Simulation summary

a test of r2SCAN+U's magnetic order (no splitting calculated) predicts that CuI₂O₆ (P2₁) (remark: not an altermagnet) has a HSE06-calculated average altermagnetic (AM) splitting of opposite-spin bands of 0.000 eV.

HSE06 predicts that α-AgF₂ (Pbca) has a HSE06-calculated average altermagnetic (AM) splitting of opposite-spin bands of 0.035 eV.